First-principles data

| compound | case | theory | remark | result |
|---|---|---|---|---|
| interstitial Cu at the Si0.75Ge0.25/Si(110) interface | 1.19×10¹⁴ per cm² | r2SCAN meta-GGA | the alloy is an ordered stand-in | energy of an interstitial in bulk Si relative to the main interface site 0.02 eV; interfacial interstitial energy relative to the main interface site 0.00 eV; relative energy of an interstitial in the bulk of Si0.75Ge0.25 (main interface site as zero) 0.08 eV |
| B_Si substitutional impurity at the CoSi2(111)∥Si(111) interface, type-A orientation | 1.95×10¹⁴ per cm² | r2SCAN meta-GGA | another sort of site lies lower; a nearly equal site gives another shift; the contact is strongly strained; a lone dopant may differ; an idealized interface; this method failed its lab check | energy at the Co site in bulk CoSi2 relative to the main interface site 0.13 eV; energy at the Si site in bulk CoSi2 relative to the main interface site 0.97 eV |